Simulation summary

We ran revTPSS on B2AsSb in P-4m2 and found that its conventional cell volume (4 atoms) is 63.19 Å³.
We ran DFT (LDA) on WReS2Se2 in P-6m2 and found that its volume of the unit cell (6 atoms) is 111.0 Å³.
When CsPo in Pbam is calculated with DFT-HSE06, the unit cell volume (Z = 4) is 393.6 Å³.
We ran GFN1-xTB (tight binding) on Ti4C3Bi in R-3m and found that its volume of the conventional unit cell (hexagonal axes, Z = 3) is 295.6 Å³.
When hexagonal VSi2 is calculated with PET-OMAD-S (machine-learned potential), the cell volume is 112.0 Å³ and the number of formula units Z is 3.
We ran DFT-HSE06 on RbH in P63/mmc and found that its unit cell volume is 107.5 Å³ and its number of atoms in the cell is 4.
We ran DFT-PBEsol on Cs2Rb2OAt2 in I4/mmm and found that its unit-cell volume is 608.5 Å³, its number of atoms in the cell is 14 and its volume per atom is 43.47 Å³.
When PbGeTe2 in Cm is calculated with r²SCAN+rVV10, the conventional cell volume is 245.2 Å³ and the number of formula units Z is 2.
We ran DFT-PBE on Mg2GeSiN4 in Pc and found that its volume of the conventional unit cell (16 atoms) is 182.9 Å³.
We ran DFT-PBEsol on SnGeSi4 in P3m1 and found that its unit cell volume (Z = 1) is 135.8 Å³ and its volume per atom is 22.64 Å³.
We ran DFT-r2SCAN on Cu5Au2Zn in I4/mmm and found that its cell volume (Z = 2) is 211.7 Å³.
When Hf2RuPdP2 in Ama2 is calculated with DFT-PBEsol, the cell volume V (Z = 8) is 829.3 Å³.
When InAl3N3As in P3m1 is calculated with DFT-PBEsol, the cell volume V is 113.9 Å³ and the number of formula units Z is 1.
We ran DFT-r2SCAN on PaPt3 in P63/mmc and found that its volume of the unit cell (8 atoms) is 143.8 Å³ and its volume per atom is 17.98 Å³.
We ran rVV10 on Ta2Mo3S5Se5 in Cm and found that its volume of the conventional unit cell (Z = 2) is 613.2 Å³.
When LaSc7Cr8Te8O48 in P-1 is calculated with r²SCAN+U, the unit cell volume is 825.8 Å³ and the number of formula units Z is 1.
We ran MS0 on WTiC2 in P31m and found that its cell volume is 135.1 Å³, its number of atoms in the cell is 12 and its volume per atom is 11.26 Å³.
When AgP2BiSe6 in R-3 is calculated with PET-OMAD-S+D3(BJ) (machine-learned potential), the volume of the conventional unit cell (hexagonal axes) is 1379 Å³ and the number of atoms in the cell is 60.
We ran r²SCAN+rVV10 on YZrIr2Al in I-4m2 and found that its cell volume (Z = 2) is 197.1 Å³.
We ran DFT-r2SCAN on Sc2TaC2 in C2/c and found that its unit cell volume (20 atoms) is 291.2 Å³.
We ran SCAN on MgRh2PtB in P4/mmm and found that its unit cell volume is 67.81 Å³ and its number of atoms in the cell is 5.
We ran r²SCAN+rVV10 on Lu2RuZn in Fm-3m and found that its unit-cell volume is 303.7 Å³, its number of formula units Z is 4 and its volume per atom is 18.98 Å³.
When Mo2S2TeSe in Imm2 is calculated with DFT-r2SCAN, the unit cell volume is 510.1 Å³, the number of formula units Z is 4 and the volume per atom is 21.25 Å³.
When Sr2ZrTiO6 in I4/m is calculated with PBE+U, the unit cell volume is 264.1 Å³ and the number of formula units Z is 2.